{"formula": "Sr2ScInSe5", "sg": "Cmc21", "xc": "r2SCAN+rVV10", "E_hull [meV atom⁻¹]": 18, "cohesive energy (E_coh) [eV per atom]": 4.50, "D_calc [g cm⁻³]": 5.09}
{"formula": "Cs2PbCuF6", "sg": "Fm-3m", "xc": "r2SCAN", "E_hull [meV atom⁻¹]": 29, "cohesive energy (E_coh) [eV per atom]": 3.86, "D_calc [g cm⁻³]": 5.96, "formation energy with SOC [eV per atom]": -2.484}